Calculated properties

When KGaSSe (R3m) is calculated with HSE06+D3(BJ), the conventional cell volume (hexagonal axes) is 518.7 Å³, the number of atoms in the cell is 24 and the volume per atom is 21.61 Å³.